Formula; Space group; Functional; Remark; Result
Ruddlesden–Popper Cd2Cl7Cs3; -; r2SCAN+rVV10; -; "volume of the unit cell 743.0 Å³; number of atoms in the cell 24"
quicklime; #216; PBEsol+D3; -; conventional cell volume (8 atoms) 137.6 Å³
Cd3MgSeTe3; #156; hybrid DFT (HSE06); -; "unit cell volume 266.6 Å³; number of formula units Z 1"
HfK2Se4Sn; #10; DFT (r2SCAN); -; unit cell volume (8 atoms) 225.7 Å³
NbZn12; #139; DFT (r2SCAN); -; "cell volume 369.5 Å³; number of formula units Z 2"
BTe; #166; rev-vdW-DF2; -; "unit-cell volume (hexagonal axes) 250.6 Å³; number of formula units Z 6"
CsKPtTe2; Imm2; DFT (r2SCAN); -; "unit cell volume (Z = 2) 362.5 Å³; volume per atom 36.25 Å³"
calcium bismuthide; #164; r2SCAN+rVV10; -; "unit cell volume 174.9 Å³; number of formula units Z 1"
BiSI; C2/m; rev-vdW-DF2; -; "unit cell volume 375.6 Å³; number of formula units Z 4"
ordered CdSe0.5S0.5; #115; PBEsol+D3(BJ); -; "unit cell volume (4 atoms) 101.9 Å³; volume per atom 25.49 Å³"
Ir3Ni2; #166; DFT (PBEsol); -; volume of the conventional unit cell (hexagonal axes, Z = 3) 192.1 Å³
Ta3Nb3Pd2; R32; DFT (r2SCAN); -; "volume of the conventional unit cell (hexagonal axes) 415.0 Å³; number of atoms in the cell 24"
GeNiPdSi; #26; HISS; -; "unit-cell volume 109.8 Å³; number of formula units Z 2"
Cu2FeGa4; #139; DFT (PBEsol); -; "unit-cell volume 192.2 Å³; number of atoms in the cell 14; volume per atom 13.73 Å³"
Ba2MgTaO6; Fm-3m; r2SCAN+rVV10; -; unit-cell volume (40 atoms) 544.8 Å³
Ag2K; #74; SOGGA; -; "volume of the conventional unit cell 303.4 Å³; number of formula units Z 4; volume per atom 25.28 Å³"
CuO8P2Sr2; #12; r2SCAN+U; -; unit-cell volume (26 atoms) 369.7 Å³
F6KMn; #148; DFT (r2SCAN); -; volume of the conventional unit cell (hexagonal axes, Z = 3) 325.2 Å³
CaRhB4; Cmmm; DFT (r2SCAN); -; unit cell volume (Z = 4) 242.9 Å³
O4S2Zr3; #44; DFT (r2SCAN); -; cell volume (Z = 2) 266.9 Å³
NiC2O4; P21/c; r2SCAN+U; -; "unit cell volume 137.6 Å³; number of formula units Z 2"
IrRu5; #65; DFT (PBEsol); -; volume of the unit cell (Z = 2) 161.8 Å³
AsLu2O8P; #119; PET-OMAD-S (machine-learned potential); -; unit cell volume (24 atoms) 294.3 Å³
BaGeSnSr; #5; DFT (r2SCAN); -; volume of the unit cell (8 atoms) 274.8 Å³
Ca2S3Sr; #164; GAM; -; "unit-cell volume 151.0 Å³; number of formula units Z 1"
Ge2Pd5Ru2Si2; #156; MACE-MPA-0 (machine-learned potential); -; "volume of the unit cell (Z = 1) 170.1 Å³; volume per atom 15.46 Å³"
PdF2; Pa-3; hybrid DFT (HSE06); -; unit cell volume (Z = 4) 148.8 Å³
Ir3MoRu3W; #38; DFT (r2SCAN); -; volume of the conventional unit cell (Z = 2) 226.9 Å³
BaBiNaO6W; #216; MACE-MPA-0 (machine-learned potential); -; "unit cell volume 629.7 Å³; number of atoms in the cell 40"
AuBiCeO6Sr; #6; DFT (r2SCAN); -; "unit cell volume 148.6 Å³; number of atoms in the cell 10"
AgAu3Ta4Zr4; #107; EAM (force field); doubtful: it relaxed to a cell whose proportions differ from the given one's by over 8%; "cell volume V (Z = 2) 474.3 Å³; volume per atom 19.76 Å³"
CaMgLa4Se2S4; Pm; DFT (r2SCAN); -; "unit cell volume 299.0 Å³; number of formula units Z 1"